{"formula": "V3OF11", "sg": "P1", "xc": "r²SCAN+U+rVV10", "calculated smallest direct band-gap energy Eg,dir [eV]": 1.80}
{"formula": "CaMnP4O12", "sg": "C2/c, no. 15", "xc": "r²SCAN+U", "calculated smallest direct band-gap energy Eg,dir [eV]": 4.95}
{"formula": "Ba2MgIrO6", "sg": "Fm-3m, no. 225", "xc": "HSE06", "calculated smallest direct band-gap energy Eg,dir [eV]": 1.76}
{"formula": "Co2ClF3", "sg": "C2/m, no. 12", "xc": "HSE06", "calculated smallest direct band-gap energy Eg,dir [eV]": 4.77}
{"formula": "C16H15NO3", "sg": "P-1, no. 2", "xc": "HSE06", "calculated smallest direct band-gap energy Eg,dir [eV]": 3.29, "calculated electronic band gap Eg with SOC included [eV]": 3.29}
{"formula": "KGdMnS3", "sg": "Cmcm", "xc": "HSE06", "calculated smallest direct band-gap energy Eg,dir [eV]": 3.09}
{"formula": "ErPSe4", "sg": "P-1, no. 2", "xc": "HSE06", "remark": "4f levels left out", "calculated smallest direct band-gap energy Eg,dir [eV]": 2.22}
{"formula": "CdGe(PO4)2", "sg": "C2/m", "xc": "r2SCAN", "calculated smallest direct band-gap energy Eg,dir [eV]": 4.01}
{"formula": "Ca15Rh(O2)16", "sg": "C2", "xc": "HSE06", "calculated smallest direct band-gap energy Eg,dir [eV]": 2.64}
{"formula": "K2CdUS4", "sg": "P2/m, no. 10", "xc": "HSE06", "calculated smallest direct band-gap energy Eg,dir [eV]": 2.59}
{"formula": "MgMnF4", "sg": "Cm, no. 8", "xc": "HSE06", "calculated smallest direct band-gap energy Eg,dir [eV]": 5.94}
{"formula": "Cs3Rh2Br9", "sg": "P63/mmc", "xc": "r²SCAN+rVV10", "calculated smallest direct band-gap energy Eg,dir [eV]": 1.48}